When AgCd2GaSe4 in I-42m, No. 121 is calculated with GGA-PBEsol, the volume is 26.2 Å³ per atom.